Computed values

[r²SCAN] PbEu(OH)2Br2 (Cm): unit cell volume (16 atoms) = 306.9 Å³
[GGA-PBEsol] KGeAs (P63mc): unit cell volume (6 atoms) = 159.8 Å³
[GGA-PBEsol] V4Cu3Ni (Fmm2): unit cell volume (32 atoms) = 380.2 Å³, volume per atom = 11.88 Å³
[PET-OMAD-S (machine-learned potential)] V6BC3 (Amm2): unit cell volume = 180.8 Å³, number of atoms in the cell = 20
[GGA-PBEsol] ZrNi3GeSi3 (Pm): unit cell volume (Z = 1) = 111.2 Å³
[GFN1-xTB (tight binding)] Sn2Si3 (R3m): unit cell volume (hexagonal axes) = 785.6 Å³, number of atoms in the cell = 30
[GGA-PBEsol] WPSb (Cmc21): unit cell volume (Z = 4) = 215.8 Å³
[LDA] NiHf2 (Fm-3m): unit cell volume = 222.7 Å³, number of atoms in the cell = 12, volume per atom = 18.56 Å³
[r²SCAN] RuPdP (P4/nmm): unit cell volume = 87.84 Å³, number of atoms in the cell = 6
[SOGGA11] V3CuN (Pm-3m): unit cell volume (Z = 1) = 61.28 Å³, volume per atom = 12.26 Å³
[WC] Ag3Cu (P63/mmc): unit cell volume (8 atoms) = 123.6 Å³, volume per atom = 15.45 Å³
[GGA-PBEsol] Y3MnB7 (Cmcm): unit cell volume (Z = 4) = 490.9 Å³